Calculated properties

Formula	Symmetry	Theory	Spin moment of Cr [μB]
A15 Cr3Ga	Pm-3n	DFT-r2SCAN	2.98